First-principles data

Task: estimate the r2SCAN result for LaSrN₄ (#123) (remark: the magnetic order is undecided).
Answer: magnetic moment 0.57 μB/formula unit

Task: estimate the r2SCAN result for Ta2Be (I4/mcm).
Answer: magnetic moment 0.00 μB/formula unit

Q: What does PBEsol give for PtCoFe₂ (#63) (remark: another spin order may be lower)?
A: The magnetic moment is 7.38 μB/formula unit.

Q: What does r2SCAN give for FeMnB (#12)?
A: The total magnetic moment is 0.00 μB per formula unit.

Q: What does r2SCAN+rVV10 give for rock-salt cerium monocarbide?
A: The magnetic moment per formula unit is 0.00 μB.

Task: estimate the r2SCAN result for Ru₂TiSr₆O₁₂ (#12).
Answer: net moment 0.00 μB/formula unit

Q: What does r2SCAN give for AgLi₂F₄ (#15)?
A: The magnetic moment per formula unit is 0.00 μB.

Q: What does r2SCAN give for VTlO₂F₂ (#38)?
A: The total spin moment per formula unit is 0.00 μB.

Q: What does PBEsol give for NiCo₄Sc₅ (#123)?
A: The net moment per formula unit is 0.39 μB.

Task: estimate the OFR2 result for Al₂Co₄MoTa (#123) (remark: another spin order may be lower).
Answer: total spin moment 4.95 μB per formula unit

Task: estimate the r2SCAN+rVV10 result for SnSb₂Te (#166).
Answer: magnetic moment 0.00 μB/formula unit

Q: What does r2SCAN+U give for Mo₃HfPb₄O₁₅ (#4)?
A: The total magnetic moment is 0.00 μB per formula unit.

Task: estimate the HSE06 result for alpha-PbO2-type germanium dioxide.
Answer: magnetic moment 0.00 μB/formula unit

Task: estimate the r2SCAN result for CdHg₄S₅ (#5).
Answer: magnetic moment 0.00 μB per formula unit

Task: estimate the N12 result for Pb₃Cu₂MnSc₃ (#38) (remark: another spin order may be lower).
Answer: total spin moment 3.73 μB/formula unit

Task: estimate the r2SCAN+SOC result for TaRuPb₂O₆ (#123) (remark: another spin order may be lower).
Answer: total magnetic moment per formula unit 1.00 μB